| Formula | Symmetry | Theory | Result |
|---|---|---|---|
| Ga2CdTi | No. 123 | r²SCAN | unit cell volume (4 atoms) 66.73 Å³ |
| hexagonal InN | - | GGA-PBEsol | unit cell volume 61.99 Å³; number of formula units Z 2; volume per atom 15.50 Å³ |
| AlGa2BSb4 | No. 156 | LDA | unit cell volume (Z = 1) 202.1 Å³ |
| C8H17ClF2N3O2P | No. 2 | r2SCAN+rVV10 | unit cell volume (68 atoms) 633.1 Å³; volume per atom 9.310 Å³ |
| NbZr5B3C2 | No. 12 | r²SCAN | unit cell volume (22 atoms) 324.5 Å³ |
| Al13Mn4Si4 | No. 216 | r²SCAN | unit cell volume (84 atoms) 1246 Å³ |
| HfZrSr2O6 | No. 12 | r²SCAN | unit cell volume 276.1 Å³; number of formula units Z 2; volume per atom 13.80 Å³ |
| Pd3W3Si2Ge | No. 174 | PET-OMat-S (machine-learned potential) | unit cell volume 133.9 Å³; number of atoms in the cell 9 |